Calculated properties

Compound  Symmetry  System  Functional  Result
Zn$_3$TeSe$_2$  Cc  substitutional lithium on the zinc site (Li$_{\mathrm{Zn}}$), site 4a at 0.02 0.24 0.5  DD-RSH-CAM  ε(0/−) − E$_v$ 0.06 eV; E$_c$ − ε(0/−) 2.75 eV
SrCaY4O8  Amm2  -1.2% biaxial strain in the (001) plane  r2SCAN meta-GGA  d$_{max}$ from Ca to its first coordination shell 2.304 angstrom; strain perpendicular to the (001) plane 0.835 %